crystal; space group; method; volume of the unit cell [Å³]; number of atoms in the cell
SeOCl2; No. 11; BLYP+D3; 184.4; 8